First-principles data

Calculations on U2TaS6 in P21/c with r2SCAN meta-GGA yield an electron density of states mass of 5.5 m_e, an effective density of conduction states at 300 K of 3.2e+20 per cm³, a distance to the next conduction band of its spin of 0.00 eV, a hole mass of 2.2 m_e, a hole density of states mass of 4.9 m_e and an effective density of valence states at 300 K of 2.7e+20 per cm³.
With r2SCAN meta-GGA, we obtain for CaTiSi2O7 in C2 an electron density of states mass of 12 m_e, an effective density of conduction states at 300 K of 1e+21 per cm³, a distance to the next conduction band of 0.10 eV, a hole mass of 3.1 m_e, a hole density of states mass of 3.6 m_e and an effective density of valence states at 300 K of 1.7e+20 per cm³.
Calculations on TlMgVCl6 in C2/c with r2SCAN+U+rVV10 yield an electron density of states mass of 2.0 m_e, an effective density of conduction states at 300 K of 7.1e+19 per cm³, a distance to the next conduction band of its spin of 0.00 eV, a distance to the conduction bottom of the other spin of 1.21 eV, a hole mass of 5.1 m_e and a hole density of states mass of 4.0 m_e.
Calculations on BaZn2(SeO3)2Cl2 in R-3m with r2SCAN meta-GGA yield an electron density of states mass of 5.8 m_e, an effective density of conduction states at 300 K of 3.5e+20 per cm³, a distance to the next conduction band of 0.33 eV, a hole mass of 1.7 m_e, a hole density of states mass of 4.4 m_e and an effective density of valence states at 300 K of 2.3e+20 per cm³.